LDA gives ScSbO$_4$ (space group Cmmm) a lowest zone-center optical phonon frequency (negative if imaginary) of 114.6 cm^-1.

PBEsol gives KNa2P (space group Fm-3m) a lowest zone-center optical phonon frequency (negative if imaginary) of 126.8 cm^-1 and a birefringence (n$_e$ − n$_o$) of 0.000.

r²SCAN predicts that ordered Sc$_{0.25}$Ga$_{0.25}$Al$_{0.5}$N (space group Pmm2) has a lowest zone-center optical phonon frequency (negative if imaginary) of 156.5 cm^-1, an ε$_∞$ (isotropic average) of 5.175 and an orientationally averaged refractive index in the long-wavelength limit of 2.275.

PET-OMat-S (machine-learned potential) predicts that Ga$_3$Al$_2$N$_4$P (space group Cm) (-1% (010) biaxial strain) has a lowest zone-center optical phonon frequency (negative if imaginary) of 101.0 cm^-1.

SOGGA11 gives Mo2AlC (space group R-3m) a lowest zone-center optical phonon frequency (negative if imaginary) of 120.4 cm^-1.

PBEsol predicts that YBiO2S (space group P3m1) (on the lattice of LaBiO2S) has a lowest zone-center optical phonon frequency (negative if imaginary) of 78.20 cm^-1.

PET-OMat-S (machine-learned potential) gives ordered Al$_{0.25}$In$_{0.75}$S (space group Pm-3m) a lowest zone-center optical phonon frequency (negative if imaginary) of -128.9 cm^-1.

PET-OMat-S (machine-learned potential) gives ordered Mg$_{1.5}$Zn$_{0.5}$IrSi (space group P3m1) a lowest zone-center optical phonon frequency (negative if imaginary) of 81.29 cm^-1.

PBEsol predicts that Y$_2$GeS (space group R-3m) has a lowest zone-center optical phonon frequency (negative if imaginary) of 135.1 cm^-1.

r2SCAN+D3(BJ) predicts that InGaS$_2$Se (space group Cmc2$_1$) (uniaxial strain ∥ [010]: -2.25%, transverse dimensions constant) has a lowest zone-center optical phonon frequency (negative if imaginary) of 42.31 cm^-1.

r²SCAN predicts that ordered Hf$_{0.25}$Zr$_{0.5}$Ti$_{0.25}$O$_2$ (space group P-42m) (+0.5% (100) biaxial strain) has a lowest zone-center optical phonon frequency (negative if imaginary) of 112.0 cm^-1, an ε$_∞$ (isotropic average) of 5.240 and an orientationally averaged refractive index in the long-wavelength limit of 2.289.

PBEsol gives Ti$_2$Nb$_3$Cu$_5$ (space group P4/mmm) a lowest zone-center optical phonon frequency (negative if imaginary) of 57.97 cm^-1.

PBEsol predicts that ZnV2O6 (space group C2) (+1.8% shear strain between [010] and [001]) has a lowest zone-center optical phonon frequency (negative if imaginary) of 54.52 cm^-1, an ε$_∞$ (isotropic average) of 4.611 and an orientationally averaged refractive index in the long-wavelength limit of 2.147.

r²SCAN gives ordered In$_{0.5}$Al$_{0.5}$P$_{0.5}$Sb$_{0.5}$ (space group Pmm2) a lowest zone-center optical phonon frequency (negative if imaginary) of 36.01 cm^-1.

SevenNet-l3i5 (machine-learned potential) gives zirconium orthogermanate (ZrGeO$_4$) (space group Cmmm) a lowest zone-center optical phonon frequency (negative if imaginary) of 139.5 cm^-1.

PET-OMAD-S (machine-learned potential) gives AgPtPd$_2$ (space group P4/mmm) a lowest zone-center optical phonon frequency (negative if imaginary) of 128.2 cm^-1.